Computed values

We ran r2SCAN+SOC on InTi4Se8 (#216) and found that its orbital magnetic moment of titanium with spins along c is -0.009 Bohr magnetons and its orbital moment per Ti atom (M ∥ a) is -0.010 Bohr magnetons. We ran r2SCAN+SOC on Fr2NaCrCl6 (Fm-3m) and found that its orbital magnetic moment of chromium with spins along c is -0.018 Bohr magnetons and its orbital moment per Cr atom (M ∥ a) is -0.018 Bohr magnetons. We ran r2SCAN+SOC on MnCoAl2 (I4/mmm) and found that its orbital magnetic moment of cobalt with spins along c is -0.004 Bohr magnetons and its orbital moment per Co atom (M ∥ a) is -0.002 Bohr magnetons. When MgMnF5 (#14) is calculated with r2SCAN+SOC, the Mn orbital moment for magnetization along [−0.06 0 1] is -0.025 Bohr magnetons.